First-principles data

Y₈As₃Se₄ (C2/m, monoclinic) was studied in r2SCAN+rVV10, where its energy above hull equals 33 meV/atom, its cohesive energy equals 5.50 eV/atom, its states at Fermi level equals 0.39 per eV per atom, its unenhanced Sommerfeld coefficient equals 13.8 mJ/(mol K²) and its density equals 5.54 g/cm³.

Within r2SCAN+U, LiPbMnCl₆ (P-31c, trigonal) is found to have an energy above hull of 43 meV/atom, a states at Fermi level of 0.38 per eV per atom, an unenhanced Sommerfeld coefficient of 8.10 mJ/(mol K²), a density of 3.65 g/cm³ and a formation energy with spin-orbit coupling of -1.404 eV/atom.

Within r²SCAN, VPtGe (P21/m) is found to have an energy above hull of 67 meV/atom, a cohesive energy of 5.22 eV/atom, a states at Fermi level of 0.38 per eV per atom, an unenhanced Sommerfeld coefficient of 2.70 mJ/(mol K²), a density of 11.94 g/cm³ and a formation energy with spin-orbit coupling of -0.458 eV/atom.

Within r2SCAN+rVV10, PdSeS (P3m1, trigonal) is found to have an energy above hull of 51 meV/atom, a cohesive energy of 3.69 eV/atom, a states at Fermi level of 0.35 per eV per atom, an unenhanced Sommerfeld coefficient of 2.46 mJ/(mol K²) and a density of 6.49 g/cm³.

Y4Mg3Au (P4/mmm) was studied in r²SCAN, where its energy above hull equals 27 meV/atom, its cohesive energy equals 3.44 eV/atom, its states at Fermi level equals 0.73 per eV per atom, its unenhanced Sommerfeld coefficient equals 13.68 mJ/(mol K²), its density equals 4.93 g/cm³ and its formation energy with spin-orbit coupling equals -0.323 eV/atom.

eta-Zr₃V₃N was studied in r²SCAN, where its energy above hull equals 16 meV/atom, its cohesive energy equals 5.70 eV/atom, its states at Fermi level equals 0.81 per eV per atom, its unenhanced Sommerfeld coefficient equals 13.30 mJ/(mol K²) and its density equals 6.48 g/cm³.

Zr₃AuN (Pm-3m, cubic) was studied in r²SCAN, where its energy above hull equals 79 meV/atom, its cohesive energy equals 6.13 eV/atom, its states at Fermi level equals 0.56 per eV per atom, its unenhanced Sommerfeld coefficient equals 6.65 mJ/(mol K²), its density equals 9.16 g/cm³ and its formation energy with spin-orbit coupling equals -1.089 eV/atom.

Ag2Ga3 (P-3m1) was studied in r²SCAN, where its energy above hull equals 130 meV/atom, its cohesive energy equals 2.73 eV/atom, its states at Fermi level equals 0.33 per eV per atom, its unenhanced Sommerfeld coefficient equals 3.95 mJ/(mol K²) and its density equals 7.53 g/cm³.